DFT results

Task: estimate the r²SCAN with HSE06 band edges result for F_O in Li5 O4 Tl1 in P42/nmc (8g site at (0.25, 0.13, 0.91), under growth conditions most favorable to the defect) (remark: further charges may be stable).
Answer: formation energy with the Fermi level at midgap 0.31 eV

Task: estimate the r²SCAN with HSE06 band edges result for Al on Mg's site in MgGeTeO6 in P-31c (in equilibrium with the phases into which the crystal would decompose) (remark: further charges may be stable).
Answer: formation energy with the Fermi level at midgap 1.38 eV

Q: What does r²SCAN with HSE06 band edges give for As_Si in Fe1 Ru1 Si1 Ti1 in F-43m (at the chemical potential limit most favorable to the defect)?
A: The formation energy with the Fermi level at midgap is 1.64 eV.

Task: estimate the r²SCAN with HSE06 band edges result for B_Si in moissanite-6H (SiC) (2b site (1/3, 2/3, 0.17), under the growth conditions most favorable for the defect) (remark: further charges may be stable).
Answer: formation energy with the Fermi level at midgap 1.52 eV

Q: What does r²SCAN+rVV10 with HSE06 band edges give for v_H in C15H10Cl2O in P-1 (2i, frac. coords. 0.39 0.85 0.26, atomic μ fixed by the host's decomposition phases) (remark: further charges may be stable)?
A: The formation energy with the Fermi level at midgap is 2.37 eV.

Q: What does r²SCAN+rVV10 with HSE06 band edges give for S on W's site in WMoS4 in Cmm2 (in the growth that favours it most)?
A: The formation energy with the Fermi level at midgap is 3.06 eV.

Task: estimate the r²SCAN with HSE06 band edges result for Sc_i in delafossite CuScO2 in R-3m (at the chemical potential limit most favorable to the defect).
Answer: formation energy with the Fermi level at midgap 7.28 eV

Task: estimate the r²SCAN with HSE06 band edges result for v_O in Hf1 Li2 O3 in C2/c (at (0.23, 0.42, 0.51), Wyckoff 8f, defect E_form minimized over allowed chemical potentials).
Answer: formation energy with the Fermi level at midgap -0.92 eV